Simulation summary

rVV10 predicts that Ge2VPS5 in P3m1 has a cell volume V (Z = 1) of 175.7 Å³. r2SCAN+U gives SrBi3Fe3TiO12 in P1 a cell volume V of 248.8 Å³ and a number of atoms in the cell of 20. PET-MAD-S 1.6 (machine-learned potential) gives Sn9Si2C in P3m1 a cell volume V of 351.9 Å³, a number of atoms in the cell of 12 and a volume per atom of 29.33 Å³. r²SCAN predicts that Sc2MgPd2 in Immm has a cell volume V (10 atoms) of 190.3 Å³ and a volume per atom of 19.03 Å³. GGA-PBEsol predicts that CsGeClI2 in P4/mmm has a cell volume V of 181.4 Å³ and a number of atoms in the cell of 5. GGA-PBEsol gives Mg5CdO6 in Cmmm a cell volume V of 243.7 Å³ and a number of atoms in the cell of 24. r²SCAN predicts that Cs2RbFe2GaO6 in P21 has a cell volume V (Z = 4) of 856.3 Å³ and a volume per atom of 17.84 Å³. r²SCAN predicts that TiMoCo2Si2 in Pmn21 has a cell volume V (Z = 2) of 150.0 Å³. GGA-PBEsol gives TiIrGe in P-62m a cell volume V of 135.3 Å³ and a number of formula units Z of 3. r²SCAN gives Si4GeSn3 in Cmm2 a cell volume V of 408.4 Å³ and a number of formula units Z of 2. HSE predicts that Na2CdSnS4 in I-4 has a cell volume V of 433.0 Å³ and a number of atoms in the cell of 16. MEAM (force field) gives MnFeNi6 in P4/mmm a cell volume V of 90.12 Å³, a number of formula units Z of 1 and a volume per atom of 11.26 Å³.